Simulation summary

At the DFT-r2SCAN level, a (100) slab of LaRuSi2 (space group P21/m) (La termination above Si) shows a work function of 2.8 eV. At the DFT-r2SCAN level, a (10-10) slab of ThCoSn (space group P-62m) (half a layer of ThCoSn termination above Sn) shows a work function of 3.8 eV. At the DFT-r2SCAN level, the (112) surface of Mn2Ni5Ge (space group P4/mmm) shows a work function of 4.7 eV. According to HSE06+D3(BJ), an atomically thin sheet of PtV2Se6 (space group C2/m) (1L) has a work function of 5.7 eV. According to DFT-r2SCAN, a (101) slab of Pr3CuSi2 (space group Pnma) has a work function of 2.7 eV. At the r²SCAN+rVV10 level, a (100) slab of Cu2CdIn2Se5 (space group Cm) (InSe termination above CuSe) shows a work function of 4.3 eV. At the DFT-r2SCAN level, the (10-11) surface of covellite CuS (space group P63/mmc) (ending in CuS over Cu) shows a work function of 5.6 eV. At the DFT-r2SCAN level, the (010) surface of Ti4Zn3Ga (space group Pmmm) (ending in Ti2Zn2 over Ti2ZnGa) shows a work function of 4.0 eV. At the DFT-r2SCAN level, a (100) slab of Sc5Hf2Ta3Os10 (space group Immm) shows a work function of 4.5 eV. At the DFT-r2SCAN level, the (10-12) surface of LuAuSi (space group P-6m2) (ending in Si over Si and 2 Lu) shows a work function of 3.4 eV. At the WC level, the (110) surface of Sc3Rh (space group Pnma) (7.8 Å film) shows a work function of 2.9 eV. At the DFT-r2SCAN level, the (100) surface of ZrPtGe (space group Pnma) (ending in Zr over Pt) shows a work function of 3.0 eV. According to DFT-r2SCAN, the (201) surface of MgRh2PdBi2 (space group Cmmm) has a work function of 4.1 eV. According to DFT-r2SCAN, the (110) surface of SrPdGa3 (space group Cmcm) (ending in Ga over 2 Ga) has a work function of 3.9 eV. According to r²SCAN+rVV10, a (110) slab of Ti3PdNi2 (space group P4/mmm) (7.9 Å thick film) has a work function of 4.2 eV. At the DFT-r2SCAN level, the point defect Mn_Cr in a sheet of CrPS3Te (1/6 substitution) shows a work function of 5.0 eV. At the DFT-r2SCAN level, a (010) slab of PdPtB (space group Fdd2) shows a work function of 5.4 eV. According to r²SCAN+rVV10, a (211) slab of La3Pt3Bi4 (space group I-43d) (La termination above Bi) has a work function of 3.8 eV. At the DFT-PBEsol level, the (11-20) surface of HfTiN2 (space group P63/mmc) (7.7 Å film) shows a work function of 3.5 eV. According to optPBE-vdW, a (110) slab of TaRhCoZn (space group F-43m) (6.4 Å thick film) has a work function of 4.8 eV. According to r²SCAN+rVV10, a (111) slab of Cu2CdSnTe2Se2 (space group Fmm2) (half a layer of Se termination above Cd) has a work function of 5.0 eV. At the DFT-HSE06 level, the (001) surface of NbAu4 (space group I4/mmm) (10.2 Å film) (remark: doubtful) shows a work function of 5.0 eV. According to DFT-r2SCAN, a (101) slab of HfTi2Pd4Sb4 (space group I-42m) (half a layer of Sb termination above Pd) has a work function of 4.4 eV. At the r²SCAN+D3(BJ) level, an atomically thin sheet of TaS2 (parallel bilayer, S-on-S stacking) shows a work function of 6.1 eV.